Calculations on hexagonal Al3Ga2PtSc3 (P-62m) with r2SCAN yield an E_hull of 0.0 meV atom⁻¹, an atomization energy per atom of 4.73 eV atom⁻¹, a N(EF) of 0.24 per eV per atom, a Sommerfeld parameter γ from the bare DOS at EF of 5.22 mJ/(mol K²), a ρ of 5.76 g/cm3 and a ΔHf (incl. SOC) of -0.924 eV atom⁻¹.